CdSn5O6 (space group Pmm2) by LDA => unit cell volume 199.0 Å³, number of formula units Z 1, volume per atom 16.58 Å³
Nb₅In (space group P4/mmm, no. 123) by r2SCAN => volume of the unit cell (6 atoms) 111.5 Å³, volume per atom 18.58 Å³
chalcopyrite copper thiogallate (space group I4̄2d, no. 122) by r2SCAN => conventional cell volume (16 atoms) 297.3 Å³, volume per atom 18.58 Å³
LuInSe2 (space group Cm) by PBEsol (remark: doubtful: it relaxed to a cell whose proportions differ from the given one's by over 8%) => conventional cell volume (Z = 2) 209.6 Å³, volume per atom 26.20 Å³
Ru3Ir (space group Pmm2) by PET-OMat-S (machine-learned potential) => unit-cell volume (Z = 1) 55.73 Å³, volume per atom 13.93 Å³
PdIrGe (space group Pm, no. 6) by PBEsol => unit cell volume (Z = 3) 133.3 Å³
ordered In₀.₄Ga₀.₂Al₀.₄N (space group Imm2, no. 44) by PBEsol => cell volume V (20 atoms) 249.7 Å³, volume per atom 12.48 Å³
SrSn₃F₁₂ (space group C2, no. 5) by r2SCAN => volume of the unit cell 515.2 Å³, number of atoms in the cell 32
Ag₂RbPS₄ (space group I4̄2m, no. 121) by SOGGA => volume of the unit cell 352.6 Å³, number of atoms in the cell 16, volume per atom 22.04 Å³
BaCu₂O₂ (space group I4₁/amd, no. 141) by r2SCAN => unit cell volume 329.8 Å³, number of formula units Z 4
ordered Cu₂ZnGeS₂Te₀.₅Se₁.₅ (space group P1, no. 1) by PET-OMAD-S (machine-learned potential) => unit cell volume (16 atoms) 324.0 Å³, volume per atom 20.25 Å³
Hf3CoO (space group Cmcm) by r2SCAN => unit cell volume (20 atoms) 306.5 Å³
Y3RuGa3Ge2 (space group P-62m) by r²SCAN+SOC => unit cell volume 177.4 Å³, number of formula units Z 1
KSmO₂ (space group R3̄m, no. 166) by MACE-MPA-0 (machine-learned potential) => volume of the conventional unit cell (hexagonal axes, Z = 3) 211.9 Å³
Pb₃Sn₂ (space group Cmcm, no. 63) by r2SCAN => unit cell volume (Z = 4) 605.6 Å³
ZrPt2SnS8 (space group P2) by rev-vdW-DF2 => volume of the conventional unit cell 253.2 Å³, number of formula units Z 1, volume per atom 21.10 Å³